DFT results

r2SCAN+rVV10 run on orthorhombic Bi1 Cs1 Hg2 S4 in #23 finished: electron DOS mass m_de = 0.95 m_0, N_c at 300 K = 2.3e+19 cm⁻³, spacing of the two lowest CBs = 0.63 eV, m_h* = 3.4 m_0, m*_DOS,h = 8.3 m_0, effective density of states for holes at T = 300 K = 6e+20 cm⁻³
r2SCAN run on monoclinic ordered K1.5Na0.5ZrO3 in #12 finished: electron DOS mass m_de = 2.4 m_0, N_c at 300 K = 9.1e+19 cm⁻³, spacing of the two lowest CBs = 0.35 eV, m_h* = 4.0 m_0, m*_DOS,h = 9.5 m_0, effective density of states for holes at T = 300 K = 7.3e+20 cm⁻³
r2SCAN+rVV10 run on monoclinic chromium trioxide (CrO3) in #15 finished: electron DOS mass m_de = 19 m_0, N_c at 300 K = 2e+21 cm⁻³, spacing of the two lowest CBs = 0.00 eV, m_h* = 4.9 m_0, m*_DOS,h = 8.9 m_0, effective density of states for holes at T = 300 K = 6.7e+20 cm⁻³
r2SCAN run on orthorhombic lead sesquioxide (Pb2O3) in #31 finished: electron DOS mass m_de = 0.28 m_0, N_c at 300 K = 3.7e+18 cm⁻³, spacing of the two lowest CBs = 1.84 eV, m_h* = 1.3 m_0, m*_DOS,h = 4.0 m_0, effective density of states for holes at T = 300 K = 2e+20 cm⁻³
r2SCAN run on monoclinic Cu1 Hf1 In1 S3 in #11 finished: electron DOS mass m_de = 2.2 m_0, N_c at 300 K = 8e+19 cm⁻³, spacing of the two lowest CBs = 0.30 eV, m_h* = 1.6 m_0, m*_DOS,h = 3.6 m_0, effective density of states for holes at T = 300 K = 1.7e+20 cm⁻³
r2SCAN+rVV10 run on tetragonal I2 K1 in #139 finished: electron DOS mass m_de = 1.1 m_0, N_c at 300 K = 3.1e+19 cm⁻³, spacing of the two lowest CBs = 2.18 eV, m_h* = 0.73 m_0, m*_DOS,h = 3.8 m_0, effective density of states for holes at T = 300 K = 1.9e+20 cm⁻³
r2SCAN run on monoclinic O7 Sc2 Te2 in #15 finished: electron DOS mass m_de = 5.7 m_0, N_c at 300 K = 3.4e+20 cm⁻³, spacing of the two lowest CBs = 0.00 eV, m_h* = 8.1 m_0, m*_DOS,h = 9.5 m_0, effective density of states for holes at T = 300 K = 7.3e+20 cm⁻³
r2SCAN run on hexagonal Al2 Cs3 H9 in #194 finished: electron DOS mass m_de = 0.83 m_0, N_c at 300 K = 1.9e+19 cm⁻³, spacing of the two lowest CBs = 0.00 eV, m_h* = 3.7 m_0, m*_DOS,h = 6.5 m_0, effective density of states for holes at T = 300 K = 4.2e+20 cm⁻³
r2SCAN run on tetragonal Ba2 Cu1 O4 Zn1 in #123 finished: electron DOS mass m_de = 2.0 m_0, N_c at 300 K = 7.2e+19 cm⁻³, energy of the next same-spin conduction band above the lowest conduction band = 0.89 eV, m_h* = 0.50 m_0, m*_DOS,h = 2.2 m_0, effective density of states for holes at T = 300 K = 8e+19 cm⁻³
r2SCAN+U run on Li3Co3FeO8 in C2/m finished: electron DOS mass m_de = 2.7 m_0, N_c at 300 K = 1.1e+20 cm⁻³, energy of the next same-spin conduction band above the lowest conduction band = 0.21 eV, m_h* = 4.4 m_0, m*_DOS,h = 7.9 m_0, effective density of states for holes at T = 300 K = 5.5e+20 cm⁻³
r2SCAN run on beta-barium hydroxide finished: electron DOS mass m_de = 0.44 m_0, N_c at 300 K = 7.4e+18 cm⁻³, spacing of the two lowest CBs = 0.65 eV, m_h* = 5.9 m_0, m*_DOS,h = 5.1 m_0, effective density of states for holes at T = 300 K = 2.9e+20 cm⁻³
r2SCAN+rVV10 run on orthorhombic Cl5 Cu1 K1 Tl2 in #72 finished: electron DOS mass m_de = 8.5 m_0, N_c at 300 K = 6.2e+20 cm⁻³, energy of the next same-spin conduction band above the lowest conduction band = 3.43 eV, m_h* = 1.2 m_0, m*_DOS,h = 2.1 m_0, effective density of states for holes at T = 300 K = 7.5e+19 cm⁻³
r2SCAN run on trigonal Cr1 O6 Pb1 Pu1 in #163 finished: electron DOS mass m_de = 13 m_0, N_c at 300 K = 1.2e+21 cm⁻³, energy of the next same-spin conduction band above the lowest conduction band = 0.00 eV, energy separation to the opposite-spin conduction band minimum = 0.62 eV, m_h* = 3.8 m_0, m*_DOS,h = 5.4 m_0
r2SCAN+rVV10 run on orthorhombic Ba2 Cu1 Np1 S5 in #36 finished: electron DOS mass m_de = 8.1 m_0, N_c at 300 K = 5.7e+20 cm⁻³, energy of the next same-spin conduction band above the lowest conduction band = 0.00 eV, m_h* = 3.0 m_0, m*_DOS,h = 5.5 m_0, effective density of states for holes at T = 300 K = 3.2e+20 cm⁻³
r2SCAN+rVV10 run on rhombohedral Pa1 Se3 Tl1 in #148 finished: electron DOS mass m_de = 15 m_0, N_c at 300 K = 1.4e+21 cm⁻³, spacing of the two lowest CBs = 0.01 eV, m_h* = 0.70 m_0, m*_DOS,h = 0.74 m_0, effective density of states for holes at T = 300 K = 1.6e+19 cm⁻³
r2SCAN+rVV10 run on orthorhombic FrCuCm2S4 in #63 finished: electron DOS mass m_de = 0.93 m_0, N_c at 300 K = 2.2e+19 cm⁻³, energy of the next same-spin conduction band above the lowest conduction band = 0.00 eV, m_h* = 2.3 m_0, m*_DOS,h = 3.4 m_0, effective density of states for holes at T = 300 K = 1.6e+20 cm⁻³
r2SCAN+rVV10 run on tetragonal At1 F1 Yb1 in #129 finished: electron DOS mass m_de = 0.21 m_0, N_c at 300 K = 2.5e+18 cm⁻³, spacing of the two lowest CBs = 0.50 eV, ΔE(VB1–VB2) = 0.00 eV
r2SCAN+U run on rhombohedral ordered Na0.5Li0.5NiF3 in #146 finished: electron DOS mass m_de = 7.7 m_0, N_c at 300 K = 5.3e+20 cm⁻³, energy of the next same-spin conduction band above the lowest conduction band = 0.09 eV, energy separation to the opposite-spin conduction band minimum = 0.09 eV, m_h* = 13 m_0, m*_DOS,h = 23 m_0
r2SCAN+U run on tetragonal F7 Na1 Ni2 Tl2 in #139 finished: electron DOS mass m_de = 2.4 m_0, N_c at 300 K = 9.1e+19 cm⁻³, energy of the next same-spin conduction band above the lowest conduction band = 0.00 eV, m_h* = 2.0 m_0, m*_DOS,h = 5.9 m_0, effective density of states for holes at T = 300 K = 3.6e+20 cm⁻³
r2SCAN run on trigonal F6 Na1 Sn1 Tl1 in #149 finished: electron DOS mass m_de = 0.72 m_0, N_c at 300 K = 1.5e+19 cm⁻³, spacing of the two lowest CBs = 2.51 eV, m_h* = 1.7 m_0, m*_DOS,h = 2.6 m_0, effective density of states for holes at T = 300 K = 1e+20 cm⁻³
r2SCAN run on LiCuCdF6 in P-31c finished: electron DOS mass m_de = 32 m_0, N_c at 300 K = 4.6e+21 cm⁻³, energy of the next same-spin conduction band above the lowest conduction band = 0.05 eV, m_h* = 6.4 m_0, m*_DOS,h = 9.5 m_0, effective density of states for holes at T = 300 K = 7.4e+20 cm⁻³
r2SCAN run on rhombohedral Na2 O6 Pu1 Sc1 in #148 finished: electron DOS mass m_de = 7.2 m_0, N_c at 300 K = 4.9e+20 cm⁻³, energy of the next same-spin conduction band above the lowest conduction band = 0.00 eV, m_h* = 3.2 m_0, m*_DOS,h = 10 m_0, effective density of states for holes at T = 300 K = 8.1e+20 cm⁻³
r2SCAN run on orthorhombic Bi4 Br1 Nb1 O8 in #60 finished: electron DOS mass m_de = 0.69 m_0, N_c at 300 K = 1.5e+19 cm⁻³, spacing of the two lowest CBs = 0.00 eV, m_h* = 4.7 m_0, m*_DOS,h = 7.0 m_0, effective density of states for holes at T = 300 K = 4.6e+20 cm⁻³
r2SCAN run on monoclinic La1 Mn1 N4 Sr1 in #11 finished: electron DOS mass m_de = 2.8 m_0, N_c at 300 K = 1.2e+20 cm⁻³, spacing of the two lowest CBs = 0.45 eV, m_h* = 3.8 m_0, m*_DOS,h = 8.2 m_0, effective density of states for holes at T = 300 K = 5.9e+20 cm⁻³